L12-ordered Fe3Pt, +2.4% biaxial strain in the (110) plane by PBEsol => min. optical phonon freq. at Γ (imag. as negative) 127.6 cm⁻¹
FeIr3 (Pm-3m, no. 221) by BEEF-vdW => mean density of states in a window of roughly ±0.4 eV centred on EF 1.080 states/eV per atom, largest on-site spin moment 2.471 μB